DFT results

Task: estimate the derived from AMSET without the carriers' screening of phonons (r²SCAN's bands fitted to HSE06's, with spin-orbit coupling), and from the phonons' Boltzmann equation (r²SCAN) result for kyawthuite (BiSbO4).
Answer: dimensionless figure of merit at 900 K, optimised over electron concentration, with the phonon thermal conductivity scaled from 300 K 0.099

Task: estimate the derived from AMSET without the carriers' screening of phonons (r²SCAN's bands fitted to HSE06's, with spin-orbit coupling), and from the phonons' Boltzmann equation (r²SCAN+U) result for Al2MoO6 (P42/mnm).
Answer: dimensionless figure of merit at 900 K, optimised over electron concentration, with the phonon thermal conductivity scaled from 300 K 0.0491